DFT results

At the r2SCAN level, FeCo2WO6 (space group P1) (remark: another spin order may be lower) shows a net magnetisation per formula unit of 10.0 μB.
At the r2SCAN0 level, PbTaF7 (space group P21/m) shows a net magnetisation per formula unit of 0.00 μB.
According to LDA, MnPdTe2 (space group P-3m1) has a net magnetisation per formula unit of 3.35 μB.
According to r2SCAN+U, Mo2O3 (space group R-3c) has a net magnetisation per formula unit of 0.00 μB.
At the r2SCAN level, TlBa6Sr6(O2)13 (space group P-1) shows a net magnetisation per formula unit of 0.00 μB.
At the r2SCAN level, EuPdGe3 (space group I4mm) (remark: other calculations of this phase find no net moment) shows a net magnetisation per formula unit of 6.78 μB.
At the r2SCAN level, TlZnGaO4 (space group R3m) shows a net magnetisation per formula unit of 0.00 μB.
At the r2SCAN+rVV10 level, AcO (space group P-3m1) shows a net magnetisation per formula unit of 0.00 μB.
At the HSE06 level, Ru2Rh2Co (space group Immm) (remark: another spin order may be lower) shows a net magnetisation per formula unit of 4.15 μB.
According to PBEsol, MnTl12 (space group Im-3) (remark: another spin order may be lower) has a net magnetisation per formula unit of 3.86 μB.
According to PBEsol, SrCoTeO5 (space group C2/c) (remark: other calculations of this phase find no net moment) has a net magnetisation per formula unit of 3.01 μB.
At the MVS level, MgMn2PbO6 (space group R3) (remark: another spin order may be lower) shows a net magnetisation per formula unit of 6.43 μB.